Simulation summary

crystal  space group  method  result
γ-gallium selenide  -  PBE+D3(BJ)  cell volume V (hexagonal axes, Z = 6) 294.4 Å³; volume per atom 24.54 Å³
CdMg3Te4  Pm  r2SCAN+D3(BJ)  cell volume V 268.4 Å³; number of formula units Z 1
MgV2Ga4  I4/mmm  r2SCAN  cell volume V 222.0 Å³; number of atoms in the cell 14
Li2TiBr2Cl4  P42/mnm  r2SCAN  cell volume V 417.6 Å³; number of formula units Z 2
Sr3OTe2  C2/c  r2SCAN+rVV10  cell volume V 1513 Å³; number of formula units Z 8
YAu2  I4/mmm  r2SCAN  cell volume V 125.2 Å³; number of atoms in the cell 6; volume per atom 20.87 Å³
gamma-lithium orthovanadate  -  PET-OMAD-S+D3(BJ) (machine-learned potential)  cell volume V 329.6 Å³; number of formula units Z 4; volume per atom 10.30 Å³
OsTlO3  R-3  PBEsol  cell volume V (hexagonal axes) 492.2 Å³; number of atoms in the cell 30; volume per atom 16.41 Å³
Na2TlLaI6  R3  r2SCAN+rVV10  cell volume V (hexagonal axes, Z = 3) 1252 Å³; volume per atom 41.72 Å³
Y2Zn3Sn  Fmmm  r2SCAN  cell volume V (Z = 8) 1023 Å³; volume per atom 21.31 Å³
LiCuS  P4_2/mmc  PET-OMAD-S (machine-learned potential)  cell volume V (Z = 2) 83.13 Å³
La4BiAs2Te  P2/m  r2SCAN+SOC  cell volume V 259.7 Å³; number of formula units Z 1
AgCuZnGeTe4  I-4  r2SCAN+rVV10  cell volume V 453.6 Å³; number of atoms in the cell 16
Ba3Ga2Ge2  Immm  LDA  cell volume V 403.8 Å³; number of formula units Z 2
rock-salt lead selenide  -  GFN1-xTB (tight binding)  cell volume V 207.9 Å³; number of formula units Z 4
ZnBe(CN2)2  Cm  r2SCAN  cell volume V 177.3 Å³; number of atoms in the cell 16; volume per atom 11.08 Å³